First-principles data

Na2CuF4 [P21/c], start: r²SCAN by G0W0@r2SCAN -> band gap by G0W0 from r2SCAN 5.95 eV, least direct gap within one spin by G0W0 from r2SCAN 5.95 eV, splitting of the conduction edge between the spins by G0W0 from r2SCAN 1.50 eV, splitting of the valence edge between the spins by G0W0 from r2SCAN 0.59 eV
tetragonal MoBO₄ [I4₁/amd], start: r²SCAN by G0W0@r2SCAN -> band gap by G0W0 from r2SCAN 1.48 eV, least direct gap within one spin by G0W0 from r2SCAN 2.01 eV, splitting of the conduction edge between the spins by G0W0 from r2SCAN 0.00 eV, splitting of the valence edge between the spins by G0W0 from r2SCAN 0.00 eV